Simulation summary

## cubic AuNi₇ (No. 225)
r2SCAN results
cell volume: 369.0 Å³
number of formula units Z: 4
volume per atom: 11.53 Å³

## cubic LiTiPdAl (No. 216)
SCAN results
cell volume (16 atoms): 227.2 Å³